First-principles data

formula	symmetry	system	theory	electronic specific heat coefficient Cel/T [mJ/(mol K²)]	expt.
RuVTa2	P4/mmm, tetragonal	-	PBEsol+DMFT	4.844	-
Al6Ir3Co3Ta4	Fmm2, orthorhombic	Fmm2 order with 75% unlike pairs	PBEsol+DMFT	53.15	-
Ti2InB6	R-3m	-	PBEsol+DMFT	4.797	-
AlNi2Y2	Immm, orthorhombic	-	PBEsol+DMFT	8.930	-
Cr2La2CSi2	I4/mmm, tetragonal	-	PBEsol+DMFT	17.703	-
V3NiN	Pm-3m	-	PBEsol+DMFT	17.010	-
V2NbC2	R-3m, rhombohedral	-	PBEsol+DMFT	7.560	-
Al3Co3Si	R-3m, rhombohedral	-	PBEsol+DMFT	19.404	-
L12 SnPd3	Pm-3m, cubic	+1.5% biaxial strain in the (111) plane	PBEsol+DMFT	1.416	-
Rh2ZnPtBi8	I4/mmm	-	PBEsol+DMFT	11.59	-
MoN	I4/mmm, tetragonal	on the lattice of CrN	PBEsol+DMFT	3.378	-
hcp Ru	P6_3/mmc, hexagonal	-	PBEsol+DMFT	2.251	Sommerfeld coefficient 3 mJ/(mol K²)
CoTi2S4	C2/m	at 4 GPa	PBEsol+DMFT	20.048	-
Sr2NiCuP2	P-6m2	(11-20) surface, 7.9 Å film	PBEsol+DMFT	23.592	-
NiIrTi6	Pm-3, cubic	-	PBEsol+DMFT	34.840	-
fcc Mo	-	-	PBEsol+DMFT	3.420	Mo (β): Sommerfeld coefficient 1.83 mJ/(mol K²)